We ran r2SCAN+U on Na₅U₂Cl₁₂ (space group P-1, #2) and found that its states at the Fermi level per eV per atom of its element (U 6d) is 0.046, its states at the Fermi level per eV per atom of its element (U 5f) is 4.88 and its states at the Fermi level per eV per atom of its element (Cl 3p) is 0.072.